Computed values

When CaMgIn2 (space group P4/mmm) is calculated with DFT-r2SCAN, the mean Ca Bader volume is 14.6 Å^3, the mean Mg Bader volume is 10.8 Å^3 and the mean In Bader volume is 37.6 Å^3.
We ran DFT-r2SCAN on NbVW4 (space group P4/mmm) and found that its mean Nb Bader volume is 13.9 Å^3, its mean V Bader volume is 10.4 Å^3 and its mean W Bader volume is 17.5 Å^3.
When K$_2$Zr$_2$O$_5$ (space group #52) is calculated with DFT-r2SCAN, the mean K Bader volume is 18.8 Å^3, the mean Zr Bader volume is 10.4 Å^3 and the mean O Bader volume is 15.9 Å^3.
We ran DFT-r2SCAN on Hf2MoSn (space group P4/mmm) and found that its mean Hf Bader volume is 15.8 Å^3, its mean Mo Bader volume is 22.1 Å^3 and its mean Sn Bader volume is 25.4 Å^3.
When CsKFe$_2$Cl$_8$ (space group #12) is calculated with r2SCAN+U+rVV10, the mean Cs Bader volume is 38.7 Å^3, the mean K Bader volume is 22.3 Å^3, the mean Fe Bader volume is 11.2 Å^3 and the mean Cl Bader volume is 34.2 Å^3.
We ran r2SCAN+U on Cs$_8$Fe$_2$O$_7$ (space group #14) and found that its mean Cs Bader volume is 34.4 Å^3, its mean Fe Bader volume is 9.9 Å^3 and its mean O Bader volume is 17.9 Å^3.
When SrTaIr$_2$Al (space group #119) is calculated with DFT-r2SCAN, the mean Sr Bader volume is 17.3 Å^3, the mean Ta Bader volume is 16.0 Å^3, the mean Ir Bader volume is 30.1 Å^3 and the mean Al Bader volume is 6.9 Å^3.
We ran r2SCAN+rVV10 on PuBr$_2$Cl$_6$ (space group #15) and found that its mean Pu Bader volume is 18.4 Å^3, its mean Br Bader volume is 32.5 Å^3 and its mean Cl Bader volume is 32.0 Å^3.
When Sr$_2$AlGe (space group #38) is calculated with DFT-r2SCAN, the mean Sr Bader volume is 22.8 Å^3, the mean Al Bader volume is 33.8 Å^3 and the mean Ge Bader volume is 44.3 Å^3.
When BaAl$_3$Ge$_2$ (space group #12) is calculated with DFT-r2SCAN, the mean Ba Bader volume is 28.4 Å^3, the mean Al Bader volume is 13.8 Å^3 and the mean Ge Bader volume is 35.5 Å^3.
When NaV$_2$SbO$_8$ (space group #12) is calculated with DFT-r2SCAN, the mean Na Bader volume is 8.8 Å^3, the mean V Bader volume is 7.7 Å^3, the mean Sb Bader volume is 8.7 Å^3 and the mean O Bader volume is 16.8 Å^3.
When Y$_4$Ga$_2$Si$_5$ (space group #10) is calculated with DFT-r2SCAN, the mean Y Bader volume is 16.0 Å^3, the mean Ga Bader volume is 20.7 Å^3 and the mean Si Bader volume is 23.3 Å^3.